orthorhombic Sc2PtCuGa4 (Amm2) by DFT (r2SCAN) → energy of formation -0.74 eV per atom
tetragonal Ba4Cu3O6F2 (I4/mmm) by r2SCAN+U → energy of formation -2.29 eV per atom